Crystal	Space group	Functional	Spectral width of the indefinite-permittivity range [eV]	avg. Im ε_inter for λ from 800 to 2500 nm
SrSiH	R-3m	r²SCAN	0.31	2.9
Ga₃In₂Ag₈	P2/m	r²SCAN	0.00	59
Y2Pt4CuSi3	P-4m2	r²SCAN	0.00	33
Ni₅MgAs₃	Cmcm	r²SCAN	0.00	39
Ga₂Au₂Ba₃	Immm	r²SCAN	0.00	30
Ru₇B₃	P6₃mc	r²SCAN	0.00	88
Sr2IrInC	P4/mmm	r²SCAN	0.00	23
In12Ga3Sn	Pmmm	r²SCAN	0.00	55
Sn₃Au₂Sr	C2/m	r²SCAN	0.00	37
Co₇Fe	P4/mmm	r²SCAN	0.00	31
GdEuSe₂	R3̄m	r²SCAN+rVV10	0.00	8.4
CoFeSc₄	P4/mmm	r²SCAN	0.00	24
Ga₃Ni₄Sr₂Ge	P4̄m2	r²SCAN	0.00	39
Al₃AgLa₂	Fmmm	r²SCAN	0.00	28
Sr6PdAg5	Cmmm	r²SCAN	0.00	3.0
ordered LaPd₂In₀.₅Al₁.₅	P4̄m2	r²SCAN	0.00	42